Q: What does DFT-r2SCAN give for CaScNi10 in Pmmm?
A: The magnetisation is 0.33 T and the spin polarisation at Fermi level is -60 %.

Q: What does r2SCAN+rVV10 give for RbCe2S4 in Pnma, No. 62?
A: The magnetisation is 0.005 T and the spin polarisation at Fermi level is 1 %.

Task: estimate the DFT-r2SCAN result for La2CePt3Sn3 in Amm2, No. 38.
Answer: magnetisation 0.059 T

Q: What does DFT-r2SCAN give for V2FeNi9 in P4/mmm, No. 123?
A: The magnetisation is 0.55 T and the spin polarisation at Fermi level is 55 %.